formula; symmetry; theory; remark; result; experiment
Ba3Fe2TiO9; P-3m1; r²SCAN+U; -; "E_hull 51 meV atom⁻¹; density of states at the Fermi energy 0.17 per eV per atom; unrenormalized Sommerfeld coefficient γ_0 6.1 mJ/(mol K²); crystal density 6.30 g/cm^3"; -
TmHg; Pm-3m, No. 221; r²SCAN; -; "S_vib at 50 K 27.0 J/(mol K); S_vib at 100 K 55.4 J/(mol K); S_vib at 200 K 88.4 J/(mol K); S_vib at 298 K 108.0 J/(mol K); S_vib at 600 K 142.6 J/(mol K); S_vib at 1000 K 168.0 J/(mol K)"; -
RbH2PO2; Pnma; r²SCAN; -; "isochoric heat capacity C_V at T = 50 K 40.8 J/(mol K); isochoric heat capacity C_V at T = 100 K 63.0 J/(mol K); isochoric heat capacity C_V at T = 200 K 76.8 J/(mol K); isochoric heat capacity C_V at T = 298 K 87.6 J/(mol K); isochoric heat capacity C_V at T = 600 K 114.6 J/(mol K); isochoric heat capacity C_V at T = 1000 K 131.4 J/(mol K)"; -
CoSi2; P4/mmm; PBEsol+DMFT; -; electronic specific heat coefficient C_el/T 5.520 mJ/(mol K²); CoSi2 (Fm-3m): Sommerfeld coefficient 3.69 mJ/(mol K²) (low-temperature specific heat)
Sc5MgAl6; Immm; r²SCAN; -; "E_hull 53 meV atom⁻¹; atomisation energy per atom 4.02 eV/atom; density of states at the Fermi energy 0.41 per eV per atom; unrenormalized Sommerfeld coefficient γ_0 11.5 mJ/(mol K²); crystal density 2.99 g/cm^3"; -
Pd6Au3Te; P21/m, No. 11; r²SCAN; -; "E_hull 3 meV atom⁻¹; atomisation energy per atom 3.89 eV/atom; density of states at the Fermi energy 0.40 per eV per atom; unrenormalized Sommerfeld coefficient γ_0 9.5 mJ/(mol K²); crystal density 13.66 g/cm^3; formation energy per atom including spin-orbit coupling -0.173 eV/atom"; -
amorphous Al43Ge42Si10Ga5 oxide; -; r²SCAN+rVV10; a learned potential made the glass; "lattice vibrational entropy at room temperature 1.95 k_B per atom; E_ZPE 86.1 meV atom⁻¹"; -
MoPt2Au2; P-3m1, No. 164; PBEsol+DMFT; -; electronic specific heat coefficient C_el/T 13.170 mJ/(mol K²); -